DFT results

Within r2SCAN, RbBiO3 (space group R-3) (no spin) is found to have a volume of 18.4 Å³/atom.
Hg4Cu (space group #229) was studied in PBEsol with the coupling to phonons, where its Sommerfeld coefficient γ equals 8.39 mJ/(mol K²).
Se on the Br site (Se_{Br}) in BeCuBr3 (space group #17) was studied in r²SCAN+rVV10, where its room-temperature width of the acceptor's emission band equals 0.22 eV.
Within PBEsol+DMFT at 600 K with a fixed double counting, HfTaFe4 (space group F-43m) (double counting: fixed, kelvin: 600) is found to have a magnetic ions' share of the states at the poorer edge of the gap by DMFT, taken as 0 if there is no gap or a wide band sets it of 0.0 %.
SiCH2Br2 (space group #40) was studied in r²SCAN+rVV10, where its highest vibration at Γ, without the longitudinal shift equals 3056 cm⁻¹, its strongest Raman line between 120 and 400 cm⁻¹ equals 344 cm⁻¹, its scattering efficiency of the strongest Raman line between 120 and 400 cm⁻¹ equals 215.6 10⁻⁹ per cm and steradian, its scattering efficiency of all the Raman lines between 120 and 400 cm⁻¹, longitudinal ones aside equals 355.9 10⁻⁹ per cm and steradian and its share of the strongest Raman line between 120 and 400 cm⁻¹ in the spectrum's area equals 31 %.
Within evGW0, hexagonal germanium(IV) oxide is found to have a computed band gap of 7.10 eV. Measurements on GeO2 (P3121) find a band gap of 6.6 eV (hexagonal, quartz type).
Within r2SCAN, D022 titanium trialuminide (space group #139) is found to have a resistivity times mean free path, ρλ (along c) of 15.02 10⁻¹⁶ Ω m².
TmCsO2 (space group #166) was studied in HSE06 (remark: 4f levels left out), where its computed least direct gap equals 4.08 eV.
Within r²SCAN+rVV10, rucklidgeite (Bi2PbTe4) (space group #166) is found to have an energy to give off solid Te of 0.44 eV per Te atom and a mass that the first step gives off as Te of 16.9 %.
Within r2SCAN, Al2Pd5Y (space group #139) is found to have a formation energy of -0.96 eV/atom.
Within HSEsol, ThNa2S3 (space group #12) is found to have a computed least direct gap of 3.78 eV, a density of 4.34 g/cm³ and an energy above competing phases of -102 meV/atom.
Ga4P4Se3S13 (space group #1) was studied in r²SCAN+rVV10, where its energy above competing phases equals 11 meV/atom.